Formula, Symmetry, System, Functional, Remark, Result, measured
monoclinic C4H8F2O6Pb2S2, C2/c, -, HSE06, -, theoretical least direct gap 5.92 eV; theoretical band gap with spin-orbit coupling 5.32 eV; theoretical least direct gap with spin-orbit coupling 5.37 eV, -
orthorhombic cobalt dititanate, Cmcm, -, r²SCANh, -, theoretical least direct gap 2.53 eV; density 4.31 g/cm³; energy above competing phases -7 meV/atom, -
monoclinic Ge4 Pt3 Si1, Pm, -, PBEsol, without LO-TO splitting, highest zone-center phonon 352 cm-1, -
Cs2RbScF6, Fm-3m, -, HSE06, -, theoretical least direct gap 8.82 eV, -
MnFe3Co3, Fmm2, +1.2% uniaxial strain along [010], HSE06, -, magnetic moment 2.60 μB/atom, -
La4YSe7, Cm, -, r²SCAN+rVV10, -, plasma frequency 1.83 eV; rms Fermi velocity 4.97 ×10⁵ m/s; resistivity times mean free path 74.3 ×10⁻¹⁶ Ω m²; lowest plasma frequency 0.88 eV; highest plasma frequency 2.72 eV; resistivity times mean free path along best axis 34.9 ×10⁻¹⁶ Ω m², -
Pd6Ag5Zn, Cmmm, -, r2SCAN, -, mean Bader charge (Pd) -0.18 e; mean Bader charge (Ag) 0.11 e; mean Bader charge (Zn) 0.54 e, -
Q-phase sodium niobate, -, -, r2SCAN, -, formation energy -2.74 eV/atom, NaNbO3 (Pbcm): formation enthalpy = -1315.9 kJ/mol (298 K)